First-principles data

Q: What does r2SCAN give for TiFe4Pt (F-43m)?
A: The formation energy is -0.25 eV/atom.

Q: What does r2SCAN with HSE06 band edges give for a cobalt dopant on a tin site (Co_{Sn}) in BaSn2O3 (C2/c) (remark: further charges may be stable)?
A: The zero phonon line (hole capture at charge -1) is 1.43 eV, the relaxation energy (hole capture at charge -1) is 0.61 eV, the mean phonon energy (hole capture at charge -1) is 49 meV, the lower bound on the Huang Rhys factor (hole capture at charge -1) is 12.5, the classical barrier to nonradiative capture (hole capture at charge -1) is 0.28 eV and the emission peak if radiative (hole capture at charge -1) is 0.83 eV.

Q: What does r2SCAN give for GaAlSb2 (Pmm2)?
A: The volume is 29.2 Å³/atom.

Q: What does r2SCAN give for LaIrPtGe2 (P4/nmm)?
A: The states at the Fermi level is 0.35 per eV per atom.

Task: estimate the the study of doping limits (r2SCAN, against HSE06's band edges) result for Ca3VN3 (Cmcm).
Answer: n-type doping limit below the conduction-band bottom -0.522 eV and p-type doping limit above the valence-band top -0.08 eV

Q: What does HSE06+SOC give for n-type carriers in Ti2ReB2 (P4/mbm)?
A: The Seebeck coefficient at 300 K (doping 1e+18 per cm³) is 7 μV/K, the Seebeck coefficient at 300 K (doping 1e+19 per cm³) is 7 μV/K, the Seebeck coefficient at 300 K (doping 1e+20 per cm³) is 7 μV/K and the Seebeck coefficient at 300 K (doping 1e+21 per cm³) is 6 μV/K.

Q: What does r2SCAN give for Sc2O3 (R-3c)?
A: The density is 3.92 g/cm³, the energy above competing phases is 37 meV/atom and the cohesive energy is 7.14 eV/atom.
As measured, Sc2O3 (Ia-3) has a density of 3.864 g/cm³ (powder, given as specific gravity) and a cohesive energy of 7.07 eV per atom (heats of formation).

Q: What does r2SCAN give for YAu8Al4 (I4/mmm)?
A: The volume is 17.6 Å³/atom.

Task: estimate the HSE06 result for NH4MnPO4·H2O (Pnma).
Answer: sizes of the largest moments within atomic spheres (Mn) 4.23 μB

Task: estimate the HSE06 result for Sb substituting for Nb in Ca5NbN4F2 (Amm2) (1 in 4) (remark: doubtful: it includes the strain energy of another functional's geometry).
Answer: substitution energy 4.04 eV

Q: What does r2SCAN give for BaCeV2O8 (P-3m1)?
A: The field gradient Vzz (V) is -0.76 ×10²¹ V/m², the field gradient's asymmetry (V) is 0.00, the quadrupole coupling size (V) is 0.951 MHz and the highest NQR line (V) is 0.204 MHz.

Task: estimate the r2SCAN+U result for Cd2Mn3O8 (C2/m) (at 300 K).
Answer: lattice thermal conductivity 10 W/(m K), isotopically pure lattice thermal conductivity 10 W/(m K), lattice thermal conductivity in 100 nm grains 6.0 W/(m K), lattice thermal diffusivity 3.8 mm²/s, isochoric heat capacity 2.71 MJ/(m³ K) and heat capacity weighted anharmonic linewidth percent of frequency 1.1